{"compound": "SnLa2Sb", "space_group": "Cmcm", "method": "DFT-PBEsol", "calculated band gap [eV]": 0.00}
{"compound": "AlGa2N2As", "space_group": "P3m1", "system": "S_As defect (next to 1 Al and 3 Ga), 25% S doping", "method": "DFT-HSE06", "remark": "doubtful: the cells may differ in a second way, such as a distortion that only some of them made, so their differences needn't come from the stated change", "density of states within about 0.4 eV of the Fermi level [states/eV per atom]": 0.090}
{"compound": "TaCrSr2O6", "space_group": "I4/m", "method": "r²SCAN+U shifted to the HSE06 gap", "onset of direct absorption at 1 per μm [eV]": 4.80, "calculated onset above band gap [eV]": 0.86, "onset of direct absorption at 10 per μm [eV]": 5.01, "direct absorption at 589 nm [per μm]": 0.00, "efficiency of an ideal solar cell 0.5 μm thick by direct absorption [%]": 0.0}
{"compound": "Ti2ZrScP2", "space_group": "I4mm", "method": "DFT-r2SCAN", "volume [Å³/atom]": 16.5}
{"compound": "wurtzite BeO", "space_group": "P63mc", "system": "interstitial H", "method": "DFT-HSE06", "metastable transition level above valence band (+1/0) [eV]": 6.24, "metastable transition level below conduction band (+1/0) [eV]": 3.33, "metastable transition level above valence band (0/-1) [eV]": 4.77, "metastable transition level below conduction band (0/-1) [eV]": 4.81}
{"compound": "CaSrTeSe", "space_group": "R3m", "method": "r²SCAN+rVV10 with HSE06 band edges", "p type limit above valence band [eV]": -0.53, "n type limit below conduction band [eV]": -1.21}
{"compound": "PbGeP2O8", "space_group": "C2/c", "system": "p-type transport", "method": "HSE06 + SOC", "highest power factor over relaxation time (300 K) [×10¹⁰ W/(m K² s)]": 9.7, "highest power factor over relaxation time (600 K) [×10¹⁰ W/(m K² s)]": 15, "highest power factor over relaxation time (900 K) [×10¹⁰ W/(m K² s)]": 18}
{"compound": "AlIr2TaSr", "space_group": "I-4m2", "method": "DFT-r2SCAN", "states at the Fermi level [per eV per atom]": 0.67}
{"compound": "ZrThGe2O8", "space_group": "I-4m2", "method": "r²SCAN shifted to the HSE06 gap", "onset of direct absorption at 1 per μm [eV]": 6.05, "calculated onset above band gap [eV]": 0.42, "onset of direct absorption at 10 per μm [eV]": 6.60, "direct absorption at 589 nm [per μm]": 0.00, "efficiency of an ideal solar cell 0.5 μm thick by direct absorption [%]": 0.0}
{"compound": "Ga2PdSc2", "space_group": "P4/mbm", "method": "DFT-r2SCAN", "shear modulus [GPa]": 52.5, "Young's modulus [GPa]": 135, "Poisson ratio": 0.28, "density [g/cm³]": 6.18, "hydrostatic bulk modulus [GPa]": 102, "universal anisotropy index": 1.1}
{"compound": "PbPtPuO6", "space_group": "P-31c", "method": "DFT-r2SCAN", "net moment [μB/atom]": 0.00}
{"compound": "potassium hydrogen selenite (KHSeO3)", "space_group": "P-1", "system": "conduction electrons", "method": "r²SCAN + SOC", "Seebeck coefficient at 600 K (doping 1e+18 per cm³) [μV/K]": -708, "Seebeck coefficient at 600 K (doping 1e+19 per cm³) [μV/K]": -510, "Seebeck coefficient at 600 K (doping 1e+20 per cm³) [μV/K]": -314, "Seebeck coefficient at 600 K (doping 1e+21 per cm³) [μV/K]": -135}
{"compound": "LiMnInCl6", "space_group": "P42nm", "method": "DFT-HSE06", "sizes of the largest moments within atomic spheres (Mn) [μB]": 4.50}
{"compound": "Pt2CuCa7O12", "space_group": "C2", "system": "H_O defect (site 3 of 6), sublattice concentration 1/24", "method": "DSH", "calculated gap between filled and empty levels [eV]": 4.051, "net spin moment of the cell [μB]": 1, "largest spin moment on one atom [μB]": 0.856}
{"compound": "SrBaOTe", "space_group": "P4/nmm", "method": "r²SCAN+rVV10", "nearest neighbours (Ba–O) [Å]": 2.48, "nearest neighbours (Sr–O) [Å]": 2.55, "nearest neighbours (Ba–Te) [Å]": 3.46}
{"compound": "RbKBa2Sb2", "space_group": "P-6m2", "method": "SevenNet-l3i5 (machine-learned potential)", "volume [Å³/atom]": 40.7}